* Ca2MnI6 (R-3): r2SCAN+U+rVV10 distance to the next valence band of its spin 0.00 eV
* monoclinic Al2AuCu8 (C2/m, no. 12): r²SCAN energy of formation -0.12 eV/atom
* tantalum(IV) telluride, vanadium-on-Ta substitution in a sheet, 1 out of 12: GGA-PBEsol (remark: doubtful: the moment doesn't fit the electron count, so bands are partly filled on this k-mesh) net spin moment of the cell 3.22 μB, largest spin moment on one atom 1.447 μB
* tetragonal As3Rh4Sr (P4/mmm, no. 123): r²SCAN field gradient Vzz (Sr) -3.61 ×10²¹ V/m², field gradient's asymmetry (Sr) 0.00, quadrupole coupling size (Sr) 26.6 MHz, highest NQR line (Sr) 4.44 MHz, field gradient Vzz (Rh) 0.64 ×10²¹ V/m², field gradient's asymmetry (Rh) 0.24
* monoclinic Br8CsPaTl2 (P2/m, no. 10): r2SCAN+rVV10 volume 38.2 Å³/atom
* amorphous Ge8Sb29Te10Se53 (at.%): r2SCAN+rVV10 (remark: a learned potential made the glass) mean Born charge (Ge) 2.64 e, mean Born charge (Sb) 3.17 e, mean Born charge (Se) -1.92 e, mean Born charge (Te) -1.14 e
* monoclinic C5H5CuN6O (P21/c, no. 14): r2SCAN+rVV10 elastic constant (C44) 8.5 GPa, elastic constant (C55) 20.9 GPa, elastic constant (C66) 3.8 GPa, elastic constant (C15) 31.3 GPa, elastic constant (C25) 2.7 GPa, elastic constant (C35) 16.1 GPa
* RbGaAl2I8 (P-3): r2SCAN+rVV10 mean Bader charge (Rb) 0.89 e, mean Bader charge (Ga) 0.58 e, mean Bader charge (Al) 2.19 e, mean Bader charge (I) -0.73 e
* ScNb4Mn5 (P4/mmm): r2SCAN + SOC magnetic anisotropy energy -0.26 meV per magnetic atom, spin magnetisation 0.39 T
* trigonal Cu2Ge2LaY (P-3m1, no. 164): r²SCAN quadrupole coupling size (Ge) 2.57 MHz, highest NQR line (Ge) 0.428 MHz
* cubic Al2OTi3 (P4132, no. 213): r²SCAN permittivity at 633 nm (ε1) 3.0, permittivity at 633 nm (ε2) 21
* rhombohedral IGZO (R3m, no. 160), Ir-on-Zn substitution: HSE (remark: further charges may be stable) emission width at 300 K (hole capture at charge +1) 0.66 eV
* triclinic OS7Sn4 (P1, no. 1): GGA-PBEsol energy of formation -0.42 eV/atom
* orthorhombic BaMgO2 (Cmcm, no. 63): r²SCAN static permittivity 16.0
* diopside-type CaGe2MgO6: r2SCAN + SOC valence spin splitting 0.00 meV, valence spin splitting coefficient α 0.00 eV Å, conduction spin splitting 0.00 meV, conduction spin splitting coefficient α 0.00 eV Å
* Fd-3m Ge(111) on Pnma SrY2O4(001): r2SCAN+rVV10 with HSE06 band edges valence offset (film less substrate) 3.10 eV, conduction offset (film less substrate) -1.53 eV
* monoclinic Cs2H2Po (C2/c, no. 15): r2SCAN+rVV10 electron density of states mass 1.6 m_e, effective density of conduction states at 300 K 5e+19 per cm³, distance to the next conduction band 0.28 eV, hole mass 3.0 m_e, hole density of states mass 10 m_e, effective density of valence states at 300 K 8.2e+20 per cm³
* tetragonal MoNbPt14 (P4/mmm, no. 123): r²SCAN states at the Fermi level per eV per atom of its element (Nb 4d) 0.37, states at the Fermi level per eV per atom of its element (Mo 4d) 1.11, states at the Fermi level per eV per atom of its element (Pt 5d) 0.77
* CaAu6Zn6 (Immm): r²SCAN permittivity at 633 nm (ε1) -18, permittivity at 633 nm (ε2) 16
* tetragonal CuGa2PtSr (P4/nmm, no. 129): AM05 (remark: doubtful) density of states within about 0.2 eV of the Fermi level 0.501 states/eV per atom
* orthorhombic scandium sesquioxide (Pbca, no. 61): r²SCAN mean electron mass 2.55 m_e
* rhombohedral GdO2Rb (R-3m, no. 166): r2SCAN shifted to the HSE06 gap refractive index at long wavelengths 1.86, electronic permittivity 3.47, refractive index at 589 nm 1.89, birefringence at long wavelengths 0.072, birefringence at 589 nm 0.078, Abbe number 39
* triclinic B6Ba2O12Zn (P-1, no. 2), holes in the valence band: HSE06 + SOC Seebeck coefficient at 300 K (doping 1e+18 per cm³) 656 μV/K, Seebeck coefficient at 300 K (doping 1e+19 per cm³) 458 μV/K, Seebeck coefficient at 300 K (doping 1e+20 per cm³) 259 μV/K, Seebeck coefficient at 300 K (doping 1e+21 per cm³) 56 μV/K
* NaCo2In9 (P6/mmm): r2SCAN+rVV10 (remark: the magnetic order is undecided) largest atomic moment 0.49 μB, magnetisation 0.00 T, size of the spin polarisation at Fermi level 0.00 %, lead of parallel spins over the best other order -1 meV per magnetic atom
* monoclinic AgRhTe4 (P2/m, no. 10), neutral vacancy on the Te sublattice (3-fold site), cell size N_atoms = 24: HSE density of states within about 0.4 eV of the Fermi level 0.304 states/eV per atom
* tetragonal Ag5BaLa4 (P4/mmm, no. 123): r²SCAN absorption of a small sphere in water (400 to 700 nm) 28 μm²/μm³, absorption of a small sphere in water (700 to 1350 nm) 9.1 μm²/μm³
* rhombohedral BiGa4P3 (R3m, no. 160): PET-OMAD-S (machine-learned potential) lowest optical phonon at the zone centre (negative if imaginary) 33.82 cm⁻¹
* tetragonal Ge4La2Rh3Ru (P-4m2, no. 115): r²SCAN resistivity times mean free path along worst axis 25.0 ×10⁻¹⁶ Ω m²
* V(NH3)3F3 (P21/c): r2SCAN+U+rVV10 net moment 0.12 μB/atom
* AuRhS2 (P2/c): r²SCAN electron mass (at 19° from a) 0.26 m_e, electron mass (at 19° from the normal to the ab plane) 0.40 m_e, electron mass (along b) 0.44 m_e
* hexagonal Rh2SiY (P63/mmc, no. 194): r²SCAN elastic constant (C11) 281 GPa, elastic constant (C12) 93.1 GPa, elastic constant (C13) 115 GPa, elastic constant (C33) 311 GPa, elastic constant (C44) 59.6 GPa
* orthorhombic BrCs2I3Mg (Immm, no. 71): r2SCAN+rVV10 hole mass (along b) 2.8 m_e, hole mass (along c) 5.5 m_e, hole mass (along a) 12 m_e